Computed values

GdAgSeS in P2_1
functional: r2SCAN meta-GGA
Curie Weiss temperature: -4.2 K

FeAl2B2 in P4/mbm
functional: r2SCAN meta-GGA
Curie Weiss temperature: 81 K

CuGeO3 in P-1
functional: r2SCAN+U
Curie Weiss temperature: -30 K

Cr2RhIr in Cmmm
functional: r2SCAN meta-GGA
Curie Weiss temperature: -943 K